Computed values

crystal & space group & system & method & result \\
\hline
Rb2Sc2Bi2S & I4/mmm & on the lattice of Cs2Sc2Bi2S & r2SCAN-L & density of states within about 0.2 eV of the Fermi level 0.212 states/eV per atom \\
orthorhombic Sc3P (010) & Pnma, no. 62 & t_film = 12.4 Å & HSE06 & density of states within about 0.2 eV of the Fermi level 0.720 states/eV per atom \\
PtCo2Pd & P4mm & - & vdW-DF-cx & density of states within about 0.2 eV of the Fermi level 0.993 states/eV per atom; mean Fermi velocity 3.661 10⁵ m/s; spin polarisation near the Fermi level -53.51 %; largest spin moment on one atom 1.792 μB \\
cubic Ta & Im-3m, no. 229 & - & LDA & density of states within about 0.2 eV of the Fermi level 1.307 states/eV per atom; mean Fermi velocity 6.236 10⁵ m/s \\
tetragonal ordered Hf0.5Ti2.5Sn2 & P4/m, no. 83 & biaxial ε∥ = +0.75%, (001) plane & r²SCAN & density of states within about 0.2 eV of the Fermi level 0.842 states/eV per atom; energy relative to the unstrained cell 1.068 meV/atom; mean in-plane stress, positive in tension 1.496 GPa \\
MgSnTe2 & R-3m & - & rSCAN & density of states within about 0.2 eV of the Fermi level 0.031 states/eV per atom \\
orthorhombic V4Pt & Fmmm, no. 69 & P = 12 GPa & HISS & density of states within about 0.2 eV of the Fermi level 0.653 states/eV per atom \\
tetragonal Nb2Al & I4/mmm, no. 139 & - & OFR2 & density of states within about 0.2 eV of the Fermi level 1.047 states/eV per atom; mean Fermi velocity 2.757 10⁵ m/s \\